Calculated properties

Calculations on Mg3NP (P4/mbm) with r²SCAN (remark: has imaginary modes) yield a lowest phonon frequency ω_min (imaginary shown as negative) of -62 1/cm, a maximum phonon frequency of 652 1/cm and a maximum longitudinal phonon frequency at the Gamma point of 652 1/cm.
With r²SCAN, we obtain for rutile NbO2 (remark: has imaginary modes) a lowest phonon frequency ω_min (imaginary shown as negative) of -140 1/cm.
Calculations on PbZr3O7 (P21/m) with r²SCAN (remark: has imaginary modes) yield a lowest phonon frequency ω_min (imaginary shown as negative) of -39 1/cm, a maximum phonon frequency of 887 1/cm and a maximum longitudinal phonon frequency at the Gamma point of 867 1/cm.